DFT results

At the PET-OMat-S (machine-learned potential) level, Heusler TiNi₂Sn shows a cell volume V (Z = 4) of 228.4 Å³.
At the r2SCAN+rVV10 level, Y2GeCl2 (P-3m1) shows a conventional cell volume (5 atoms) of 131.0 Å³ and a volume per atom of 26.20 Å³.
At the r²SCAN level, Ta₄VRu₃ (P4/mmm) shows a cell volume of 124.6 Å³ and a number of atoms in the cell of 8.
At the MACE-MPA-0 (machine-learned potential) level, MoCu₂Al (F4̄3m) shows a unit-cell volume of 214.4 Å³ and a number of formula units Z of 4.